DFT results

a thermal average over PBEsol's bands (fitted to HSE06's, with spin-orbit coupling) predicts that BePo in F4̄3m has a m*h,cond (HSE06 bands) of 0.274 m₀.